| Formula | Symmetry | Theory | Result |
|---|---|---|---|
| BaPb₂C₂O₆F₂ | #166 | r2SCAN+rVV10 | shear modulus 27.6 GPa; Young's modulus 71.8 GPa; Poisson ratio 0.30; density 6.65 g/cm³; hydrostatic bulk modulus 54.6 GPa; universal anisotropy index 0.50 |
| InSr₄Ge₃ | #25 | DFT (r2SCAN) | shear modulus 29.0 GPa; Young's modulus 69.7 GPa; Poisson ratio 0.20; density 4.62 g/cm³; hydrostatic bulk modulus 38.9 GPa; universal anisotropy index 0.13 |
| Ti₆Bi₇PrO₂₄ | #1 | DFT (r2SCAN) | shear modulus 56 GPa; Young's modulus 139 GPa |
| Ti6FeTe2 | P-62m | DFT (r2SCAN) | shear modulus 62.9 GPa; Young's modulus 160 GPa; Poisson ratio 0.27; density 6.35 g/cm³; hydrostatic bulk modulus 117 GPa; universal anisotropy index 0.19 |
| dineodymium trisulfide | #62 | DFT (r2SCAN) | shear modulus 40 GPa; Young's modulus 103 GPa |
| C₁₆H₂₀CoN₁₄S₂ | #2 | r2SCAN+rVV10 | shear modulus 6.6 GPa; Young's modulus 17.5 GPa; Poisson ratio 0.33; density 1.64 g/cm³; hydrostatic bulk modulus 15.9 GPa; universal anisotropy index 3.6 |
| Ir₂YLa₂ | #127 | DFT (r2SCAN) | shear modulus 18.8 GPa; Young's modulus 52.1 GPa; Poisson ratio 0.39; density 9.91 g/cm³; hydrostatic bulk modulus 79.3 GPa; universal anisotropy index 0.83 |
| BiP₅ | #4 | DFT (r2SCAN) | shear modulus 28 GPa; Young's modulus 67 GPa |
| AgPtHf₄ | #123 | r2SCAN+rVV10 | shear modulus 61 GPa; Young's modulus 160 GPa |
| ZnAu₄La₂Si₃ | #115 | DFT (r2SCAN) | shear modulus 47.4 GPa; Young's modulus 125 GPa; Poisson ratio 0.32; density 10.2 g/cm³; hydrostatic bulk modulus 114 GPa; universal anisotropy index 0.52 |
| ZnWNbTi | #99 | DFT (r2SCAN) | shear modulus 44.9 GPa; Young's modulus 124 GPa; Poisson ratio 0.38; density 10 g/cm³; hydrostatic bulk modulus 166 GPa; universal anisotropy index 0.41 |
| Mg2MnVN4 | Pmn21 | DFT (r2SCAN) | shear modulus 46.8 GPa; Young's modulus 126 GPa; Poisson ratio 0.34; density 3.72 g/cm³; hydrostatic bulk modulus 123 GPa; universal anisotropy index 2.1 |